Computed values

According to HISS, trigonal Mo₂W₃Nb₄ [P3̄m1, trigonal] has a cell volume V (9 atoms) of 147.8 Å³.